Compound & Space group & System & Theory & Remark & E_surf [J/m²] \\
\hline
InGeS3 & P-31m & (0001) surface & DFT-r2SCAN & - & 0.03 \\
CuCd2GaTe4 & I-42m & (102) surface & r²SCAN+rVV10 & - & 0.43 \\
layered hexagonal MoMgN2 (10-13) & - & - & r²SCAN+rVV10 & - & 3.07 \\
Zr8C2N3 (110) & No. 12 & 2 Zr termination above CN & DFT-r2SCAN & - & 2.13 \\
V3Zn2Ag2YO12 (100) & No. 142 & - & DFT-r2SCAN & may be polar & 0.84 \\
BiSrLi (102) & No. 62 & - & r²SCAN+rVV10 & - & 0.73 \\
BiAgP2S6 (01-1) & No. 2 & S termination above S and 2 S & r²SCAN+rVV10 & - & 0.20 \\
AgAl3 & P4/nmm & (101) surface, 11.3 Å film & DFT (LDA) & doubtful: it includes the strain energy of another functional's geometry & 1.04 \\
ZnIr2Cr (102) & No. 123 & - & DFT-r2SCAN & - & 2.15 \\
ZnCd2Hg2Te5 (100) & No. 119 & - & r²SCAN+rVV10 & - & 0.33 \\
Cd31GeSe24S8 (010) & No. 8 & - & DFT-r2SCAN & - & 0.32 \\
RuCoP2 (111) & No. 26 & no spin & DFT-r2SCAN & - & 1.65 \\
SrZr(BO3)2 & R-3 & (10-14) surface, ending in O over O and SrZrB2O2 & DFT-r2SCAN & - & 0.86 \\
titanium nitride fluoride (TiNF) & No. 59 & (001) surface plane & r²SCAN+rVV10 & - & 0.21 \\
Bi6Al2Ca5 (010) & No. 55 & Ca termination above Bi & r²SCAN+rVV10 & - & 0.79 \\
Mn6N (131) & No. 12 & 3 Mn termination above N & DFT-r2SCAN & - & 1.36 \\
Zn2SrF6 (20-1) & No. 12 & F termination above Zn & DFT-r2SCAN & - & 0.38 \\
ScAu2Al & Fm-3m & (110) surface, 11.5 Å film & DFT (LDA) & doubtful: it includes the strain energy of another functional's geometry & 1.40 \\
Rh9Y2Sr (11-26) & No. 166 & - & DFT-r2SCAN & - & 1.82 \\
Cd2HgSeS2 (010) & No. 36 & - & r²SCAN+rVV10 & - & 0.42 \\
Ag8BiCd16Ga7S32 & Cm & (010) surface & DFT-r2SCAN & - & 0.38 \\
NiCaGe2 (100) & No. 63 & no spin & DFT-PBEsol & - & 1.10 \\
Pt2Ag & P-3m1 & (11-20) surface, 12.4 Å film & r²SCAN+SOC & doubtful: it includes the strain energy of another functional's geometry & 1.79 \\
Al13Os4 (71-2) & No. 12 & Al13Os4 termination above Al13Os4 & DFT-r2SCAN & - & 1.76 \\
AlMg2NaSe4 (100) & No. 31 & - & DFT-r2SCAN & - & 0.48 \\
ZnCuAgGeTe4 (101) & No. 82 & - & DFT-r2SCAN & - & 0.35 \\
MnLi2F4 (110) & No. 91 & - & r²SCAN+U & - & 0.51 \\
K2CrO4 & Pnma & (100) surface, ending in K over 3 O, Cr and KO & DFT-r2SCAN & - & 0.37 \\
Pd5AgP & P4/mmm & (101) surface, ending in half a plane of Pd over Pd and Pd & DFT-r2SCAN & - & 1.43 \\
CuGeSbTe & P-421m & (103) surface & r²SCAN+rVV10 & - & 0.59 \\
BeHg3Te4 (102) & No. 121 & - & r²SCAN+rVV10 & - & 0.31 \\
K5Hg2Te5 & C2/m & (111) surface & r²SCAN+rVV10 & perhaps lowered by a distortion & 0.22 \\